Calculated properties

Calculations on PtInTeO$_{6}$ [#102] with DFT-r2SCAN yield a unit cell volume of 220.1 Å³ and a number of formula units Z of 2.

With r²SCAN+rVV10, we obtain for BaHg2Bi2 [R-3m] a unit cell volume (hexagonal axes) of 471.1 Å³ and a number of formula units Z of 3.

Calculations on LiCu$_{2}$SbS$_{4}$ [#121] with BLYP yield a unit cell volume (Z = 2) of 359.4 Å³.

Calculations on BaMoS$_{3}$ [#194] with CHGNet 0.3.0 (machine-learned potential) (remark: doubtful: it relaxed to a cell whose proportions differ from the given one's by over 8%) yield a unit cell volume (Z = 2) of 230.9 Å³.

Calculations on LiTaO3 [Cmcm] with SevenNet-l3i5+D3(BJ) (machine-learned potential) yield a unit cell volume (20 atoms) of 283.8 Å³.

Calculations on K$_{3}$Ag$_{3}$Bi$_{2}$ [#166] with DFT-r2SCAN yield a unit cell volume (hexagonal axes, Z = 3) of 774.0 Å³.

With MACE-MPA-0 (machine-learned potential), we obtain for HfZr$_{5}$N$_{6}$ [#187] a unit cell volume of 146.0 Å³ and a number of formula units Z of 1.

With DFT-PBEsol, we obtain for LuSc$_{3}$N$_{4}$ [#187] a unit cell volume (8 atoms) of 110.2 Å³.

With DFT-PBE, we obtain for TiWAl$_{2}$Co$_{2}$ [#44] a unit cell volume (12 atoms) of 160.2 Å³.

Calculations on In$_{2}$GaAlN$_{4}$ [#8] with GFN1-xTB (tight binding) yield a unit cell volume of 236.8 Å³ and a number of formula units Z of 2.

With r²SCAN+rVV10, we obtain for potassium trichloride (KCl$_{3}$) [#205] a unit cell volume of 448.6 Å³ and a number of atoms in the cell of 16.

Calculations on ScInGaN$_{3}$ [#44] with DFT-PBEsol yield a unit cell volume of 163.6 Å³, a number of atoms in the cell of 12 and a volume per atom of 13.64 Å³.

With MACE-MPA-0 (machine-learned potential), we obtain for HfNbMn$_{2}$ [#123] a unit cell volume of 60.19 Å³ and a number of formula units Z of 1.

With DFT-r2SCAN, we obtain for BaSrHfPbO$_{6}$ [#25] (remark: doubtful) a unit cell volume (10 atoms) of 148.0 Å³.

With DFT-r2SCAN, we obtain for Ti2MoCu [P4/mmm] a unit cell volume of 60.28 Å³ and a number of formula units Z of 1.

With EAM (force field), we obtain for purple plague (AuAl$_{2}$) a unit cell volume of 238.5 Å³ and a number of atoms in the cell of 12.